First-principles data

Compound & Symmetry & System & Theory & Remark & Result \\
\hline
junction between Zn$_x$Mg$_{1-x}$S (x = 0.5) and Zn$_{0.875}$Cd$_{0.125}$S$_{0.625}$Te$_{0.375}$ on Zn$_{0.5}$Mg$_{0.5}$S(110) & - & - & HSE06 with spin–orbit coupling & - & band offset CBM(second layer) − CBM(first layer) -0.174 eV; band offset VBM(first layer) − VBM(second layer) -1.673 eV; calculated energy gap of the first layer 3.880 eV; calculated energy gap of the second layer 2.033 eV \\
Ba2Sc2(B2O5)(BO3)2 & C2/c & Ba vacancy & r2SCAN with HSE06 band edges & further charges may be stable & ε(−/2−) − E$_v$ 1.61 eV; E$_c$ − ε(−/2−) 3.71 eV \\
vertical platinum diselenide/molybdenum disulfide heterostructure of monolayers & - & - & r2SCAN+rVV10 with HSE06 band edges & - & band offset CBM(top layer) − CBM(bottom layer) 0.026 eV \\
Zr2CuIn & I4/mmm & - & r2SCAN & - & number of 5p electrons per indium atom in filled states 2.6; centre of gravity of the occupied In 5p states with respect to the Fermi energy -2.64 eV \\
FeBrCl$_2$ & Imma & - & r2SCAN+U+rVV10 & - & electron band mass 7.80 m0 \\
Ni$_2$Mg$_2$H$_5$ & P4/mmm & - & r2SCAN & - & volume per atom 7.8 Å³/atom \\
RaS$_2$ & C2/c & biaxial ε$_∥$ = -1.6%, (001) plane & PBEsol & without LO-TO splitting & ω$_{max}$(Γ) 455 cm-1 \\
gallium antimonide (001) with a copper(II) sulfide overlayer & - & - & r2SCAN with HSE06 band edges & this method failed its lab check & electron barrier height 0.57 eV; hole barrier height -0.03 eV \\
Mn$_3$NaRb$_2$F$_{12}$ & P$\bar{1}$ & - & r2SCAN+U & - & Na-site V$_{zz}$ 0.77 ×10²¹ V/m²; EFG asymmetry parameter η at the Na site 0.86; Na quadrupolar coupling magnitude 1.93 MHz; highest Na NQR frequency 1.08 MHz \\
CaY2Se2S2 & P2/m & (001) surface, ending in half a plane of Ca over Se & r2SCAN+rVV10 & - & mean tensile surface stress (τ$_{11}$ + τ$_{22}$)/2 -0.4 N/m \\
TlIn5Cl6 & C2/m & - & r2SCAN+rVV10 & - & E$_{form}$ -0.97 eV per atom \\
GaPbCsF$_6$ & P312 & - & r2SCAN & - & volume per atom 21.1 Å³/atom \\
Pm$\bar{3}$m ScPt$_3$(110)/Cmc2$_1$ strontium pyroniobate (010) contact & - & - & r2SCAN+rVV10 with HSE06 band edges & this method failed a lab check: a barrier's change between two metals on one substrate & electron barrier height 0.22 eV; hole barrier height 3.84 eV \\
Al$_2$Au$_4$Mg$_3$ & C2/m & - & r2SCAN & - & N(E$_F$) including spin-orbit coupling 0.27 per eV per atom \\
Pm-3m TmAu(110) on Pnma LaLuO3(001) & - & - & r2SCAN+rVV10 & - & shortest film–substrate distance 2.10 Å; interfacial dipole shift 1.49 eV \\
CaCuP & P63/mmc & - & r2SCAN & - & mean α$_L$ (100 K) 7.8 ppm/°C; mean α$_L$ (200 K) 12.0 ppm/°C; mean α$_L$ (300 K) 13.3 ppm/°C; mean α$_L$ (400 K) 13.8 ppm/°C; mean α$_L$ (500 K) 14.0 ppm/°C; mean α$_L$ (700 K) 14.3 ppm/°C \\